cubic intermetallic Lu$_{3}$Al in Pm$\bar{3}$m, cubic by DFT (LDA) → volume of the unit cell (4 atoms) 90.51 Å³
monoclinic cerium copper sulfide Ce$_{2}$CuS$_{4}$ in P2$_{1}$/m, monoclinic by DFT (r2SCAN) → volume of the conventional unit cell (Z = 2) 298.6 Å³
hexagonal In$_{2}$CN$_{2}$O$_{2}$ in P6$_{3}$/mmc, hexagonal by MS2 → unit cell volume 175.1 Å³, number of atoms in the cell 14
Zn3Hg5Se4Te4 in P1 by DFT (r2SCAN) → conventional cell volume 474.4 Å³, number of formula units Z 1
SrLaPd2Sb2 in P-3m1 by HSE12s → unit cell volume 158.2 Å³, number of atoms in the cell 6
orthorhombic zirconium ruthenium oxide ZrRuO$_{4}$ in P2$_{1}$2$_{1}$2, orthorhombic by DFT (r2SCAN) → unit cell volume 139.3 Å³, number of formula units Z 2
GaAl5SbAs5 in P3m1 by WC → unit-cell volume 287.0 Å³, number of formula units Z 1
Ti3Fe2Al in P4/mmm by DFT (r2SCAN) → unit cell volume 82.74 Å³, number of formula units Z 1